Simulation summary

Q: What does r2SCAN meta-GGA give for Ba8Pd2PtAu (P2/m)?
A: The modulus of elasticity in shear is 8.4 GPa, the E-modulus is 22.1 GPa, the Poisson ratio (ν) is 0.32, the ρ is 5.17 g/cc and the bulk modulus of elasticity is 20.2 GPa.

Task: estimate the DFT-LDA result for AgCd2InS4 (I-42m).
Answer: lowest ω_opt(Γ) (< 0 if imaginary) 42.57 cm-1